Within r2SCAN+rVV10, a film of bcc Ta(110) on trigonal Zr₅Te₆(101̄0) is found to have an interface separation energy of 2.75 J m⁻², a shortest nearest-neighbour distance across the interface of 2.69 angstrom and a work function difference (Ta minus Zr₅Te₆) of 0.77 eV. a film of hexagonal InN(112̄0) on 2H-AgAlO₂(101̄0) was studied in r2SCAN+rVV10, where its interface separation energy equals 0.77 J m⁻², its shortest nearest-neighbour distance across the interface equals 2.08 angstrom and its interface dipole potential equals 0.70 eV. Sn-terminated Ti₂SnC(0001) covered by Cr(110) was studied in r2SCAN+rVV10, where its work of interfacial separation per unit area equals 3.23 J m⁻², its adhesion work (no more than twice the surface energy of the metal) equals 3.23 J m⁻², its Young contact angle θ_Y equals 88.2 degrees and its equilibrium interface separation d_eq equals 2.38 angstrom. Within r2SCAN+rVV10, a film of B2 TiTc(110) on monoclinic BaBiO₃(111) (remark: this method failed a lab check: work of separation) is found to have an interface separation energy of 3.87 J m⁻². a film of orthorhombic ScAlN₂(100) [wurtzite (11-20)] on orthorhombic GeSe(100) was studied in r2SCAN+rVV10, where its interface separation energy equals 1.36 J m⁻², its shortest nearest-neighbour distance across the interface equals 1.93 angstrom and its interface dipole potential equals -2.49 eV. Sc₂O₃(110) covered by Au(111) was studied in r2SCAN+rVV10 (remark: this method failed a lab check: a work of adhesion's change between two substrates), where its work of interfacial separation per unit area equals 0.91 J m⁻², its adhesion work (no more than twice the surface energy of the metal) equals 0.91 J m⁻² and its Young contact angle θ_Y equals 105 degrees. a film of CsCl-type HoHg(100) on tetragonal Sr₃SiO₅(101) was studied in r2SCAN+rVV10 (remark: this method failed a lab check: work of separation), where its interface separation energy equals 1.77 J m⁻². Within r2SCAN+rVV10, a film of cubic NaCl(100) on cubic ZrOS(100) is found to have an interface separation energy of 0.887 J m⁻², a shortest nearest-neighbour distance across the interface of 2.41 angstrom and an interface dipole potential of -0.594 eV. Within r2SCAN+rVV10, a film of cubic YZn(100) on fcc Rh(100) is found to have an interface separation energy of 4.51 J m⁻², a shortest nearest-neighbour distance across the interface of 2.38 angstrom and a work function difference (YZn minus Rh) of -0.805 eV. Within r2SCAN+rVV10, a film of cubic SiGe(110) on hexagonal LiO(112̄0) is found to have an interface separation energy of 3.17 J m⁻², a shortest nearest-neighbour distance across the interface of 1.66 angstrom and an interface dipole potential of 2.47 eV. Within r2SCAN+rVV10, a film of fcc Al(111) on orthorhombic Cu₂SnTe₃(101) is found to have an interface separation energy of 1.12 J m⁻², a shortest nearest-neighbour distance across the interface of 2.54 angstrom and a work function difference (Al minus Cu₂SnTe₃) of -0.318 eV. Within r2SCAN+rVV10, a film of cubic CaO(100) on rhombohedral Al₂O₃(0001) is found to have an interface separation energy of 1.84 J m⁻², a shortest nearest-neighbour distance across the interface of 1.77 angstrom and an interface dipole potential of -0.376 eV.